Computed values

## C4H10Cl4O2W [Cc]
r2SCAN+rVV10 results
bulk over shear modulus: 2.18
longitudinal sound speed: 2.69 km/s
transverse sound speed: 1.43 km/s
mean sound speed: 1.60 km/s
Debye temperature: 206 K
minimum lattice thermal conductivity: 0.58 W/(m K)

## Sc3Ru3Ge2B [P-62m]
DFT (r2SCAN) results
remark: metallic, and in good metals electrons carry most of the heat
bulk over shear modulus: 1.65
longitudinal sound speed: 6.34 km/s
transverse sound speed: 3.67 km/s
mean sound speed: 4.07 km/s
Debye temperature: 493 K
minimum lattice thermal conductivity: 1.3 W/(m K)

## Ca3OSe2 [C2/c, no. 15]
DFT (r2SCAN) results
bulk over shear modulus: 1.80
longitudinal sound speed: 5.08 km/s
transverse sound speed: 2.87 km/s
mean sound speed: 3.19 km/s
Debye temperature: 333 K
minimum lattice thermal conductivity: 0.74 W/(m K)

## Mn2FeGe [P4/mmm, no. 123]
DFT (r2SCAN) results
remark: metallic, and in good metals electrons carry most of the heat
bulk over shear modulus: 1.79
longitudinal sound speed: 5.00 km/s
transverse sound speed: 2.83 km/s
mean sound speed: 3.14 km/s
Debye temperature: 397 K
minimum lattice thermal conductivity: 1.1 W/(m K)

## Sr3Te2S [P-3m1, no. 164]
r2SCAN+rVV10 results
bulk over shear modulus: 1.57
longitudinal sound speed: 4.10 km/s
transverse sound speed: 2.41 km/s
mean sound speed: 2.67 km/s
Debye temperature: 246 K
minimum lattice thermal conductivity: 0.48 W/(m K)

## ZnSnP14 [Pnma, no. 62]
DFT (r2SCAN) results
bulk over shear modulus: 1.37
longitudinal sound speed: 4.40 km/s
transverse sound speed: 2.68 km/s
mean sound speed: 2.96 km/s
Debye temperature: 318 K
minimum lattice thermal conductivity: 0.71 W/(m K)

## La2Mn3Cu9As7 [P-6, no. 174]
DFT (r2SCAN) results
bulk over shear modulus: 2.18
longitudinal sound speed: 4.67 km/s
transverse sound speed: 2.49 km/s
mean sound speed: 2.78 km/s
Debye temperature: 327 K
minimum lattice thermal conductivity: 0.84 W/(m K)

## CrRh5Ga4 [Pmmm]
DFT (r2SCAN) results
remark: metallic, and in good metals electrons carry most of the heat
bulk over shear modulus: 2.47
longitudinal sound speed: 5.49 km/s
transverse sound speed: 2.81 km/s
mean sound speed: 3.15 km/s
Debye temperature: 393 K
minimum lattice thermal conductivity: 1.1 W/(m K)

## rocksalt potassium hydride
DFT (r2SCAN) results
bulk over shear modulus: 1.30
longitudinal sound speed: 4.47 km/s
transverse sound speed: 2.76 km/s
mean sound speed: 3.04 km/s
Debye temperature: 320 K
minimum lattice thermal conductivity: 0.69 W/(m K)

## Cu2TaSe4 [P-42m, no. 111]
r2SCAN+rVV10 results
remark: metallic, and in good metals electrons carry most of the heat
bulk over shear modulus: 1.93
longitudinal sound speed: 2.69 km/s
transverse sound speed: 1.49 km/s
mean sound speed: 1.66 km/s
Debye temperature: 171 K
minimum lattice thermal conductivity: 0.38 W/(m K)

## WTeCl9 [P-1, no. 2]
r2SCAN+U+rVV10 results
bulk over shear modulus: 1.93
longitudinal sound speed: 2.54 km/s
transverse sound speed: 1.41 km/s
mean sound speed: 1.57 km/s
Debye temperature: 156 K
minimum lattice thermal conductivity: 0.33 W/(m K)

## TaNb2VSe8 [R3m]
r2SCAN+rVV10 results
remark: metallic, and in good metals electrons carry most of the heat
bulk over shear modulus: 1.66
longitudinal sound speed: 3.52 km/s
transverse sound speed: 2.03 km/s
mean sound speed: 2.26 km/s
Debye temperature: 240 K
minimum lattice thermal conductivity: 0.54 W/(m K)

## Nb2Te4O13 [P-1, no. 2]
DFT (r2SCAN) results
bulk over shear modulus: 1.24
longitudinal sound speed: 4.14 km/s
transverse sound speed: 2.58 km/s
mean sound speed: 2.84 km/s
Debye temperature: 345 K
minimum lattice thermal conductivity: 0.86 W/(m K)

## YAlTe2 [Pm, no. 6]
r2SCAN+rVV10 results
bulk over shear modulus: 1.47
longitudinal sound speed: 4.28 km/s
transverse sound speed: 2.56 km/s
mean sound speed: 2.83 km/s
Debye temperature: 283 K
minimum lattice thermal conductivity: 0.59 W/(m K)

## ScGa3N4 [Cm]
DFT (r2SCAN) results
bulk over shear modulus: 2.23
longitudinal sound speed: 7.32 km/s
transverse sound speed: 3.88 km/s
mean sound speed: 4.33 km/s
Debye temperature: 562 K
minimum lattice thermal conductivity: 1.6 W/(m K)

## Tl3NbS4 [I-43m, no. 217]
r2SCAN+rVV10 results
bulk over shear modulus: 4.07
longitudinal sound speed: 2.43 km/s
transverse sound speed: 1.05 km/s
mean sound speed: 1.18 km/s
Debye temperature: 116 K
minimum lattice thermal conductivity: 0.27 W/(m K)